DFT results

Task: estimate the r2SCAN result for Ru2ZnGa2 (space group P4/mbm).
Answer: Drude plasma frequency 0.52 eV, r.m.s. Fermi speed 1.25 ×10⁵ m/s, ρ0λ product 255 ×10⁻¹⁶ Ω m², min. plasma freq. 0.49 eV, maximum plasma frequency 0.57 eV and ρλ product along the best axis 214 ×10⁻¹⁶ Ω m²

Q: What does r²SCAN+rVV10 give for P63/mmc Be(0001) on F-43m GaAs(110)?
A: The shortest interatomic distance across the interface is 2.37 Å and the interface dipole potential step ΔV is 1.21 eV.

Task: estimate the r²SCAN+U result for Ba6 Mo5 O24 V1 (space group P-1) (remark: the magnetic order is undecided).
Answer: highest magnetic moment on any atom 0.59 μ_B, μ_0M_s 0.02 T and FM stabilisation energy against the most favourable competing order 0.0 meV per magnetic atom

Q: What does r²SCAN+rVV10 give for a (10-1)-oriented surface of K2 Sn1 Te4 Zr1 (space group P2/c)?
A: The E_vac − E_VBM is 4.0 eV.

Q: What does r²SCAN+U shifted to the HSE06 gap give for Mn5 O13 Sr5 (space group P4/m)?
A: The calculated absorption edge offset above Eg is 0.01 eV, the direct absorption onset at α = 10 μm⁻¹ is 2.35 eV, the 589 nm absorption coefficient due to k-conserving transitions is 3.1 per μm and the ideal PCE at 0.5 μm absorber thickness (direct transitions only) is 21.7 %.

Task: estimate the r2SCAN result for a (100)-oriented surface of Al1 La2 Ru2 (space group Immm) (6.0 Å slab).
Answer: γ_surf 1.2 J m⁻²

Q: What does vdW-DF-cx give for a (100)-oriented surface of Ca1 Ge2 Ni1 Si1 (space group I4mm) (6.3 Å slab)?
A: The calculated energy gap is 0.0 eV.

Q: What does r2SCAN give for Ag1 Ba2 In1 O4 (space group P4/mmm)?
A: The formation energy is -2.1 eV/atom.

Q: What does an optimally tuned hybrid with spin-orbit coupling give for alpha-YSF (space group P4/nmm)?
A: The calculated energy gap is 2.8 eV.

Q: What does r²SCAN + spin-orbit coupling give for conduction-band electrons in B9 Ba3 In1 O18 (space group P63/m)?
A: The Seebeck coefficient (1e+18 cm⁻³ doping, 600 K) is -514 uV/K, the Seebeck coefficient (1e+19 cm⁻³ doping, 600 K) is -318 uV/K and the Seebeck coefficient (1e+20 cm⁻³ doping, 600 K) is -134 uV/K.

Task: estimate the r²SCAN+rVV10 result for As1 Ge1 P1 (space group C2) (temp. 300 K).
Answer: phonon frequency below which 50% of the heat is carried for a grain size of 100 nm 55 1/cm and phonon frequency below which 90% of the heat is carried for a grain size of 100 nm 119 1/cm

Q: What does r²SCAN+rVV10 give for At1 Cl2 Y2 (space group C2/m)?
A: The average Bader volume of Y is 23.0 Å^3, the average Bader volume of At is 45.3 Å^3 and the average Bader volume of Cl is 27.2 Å^3.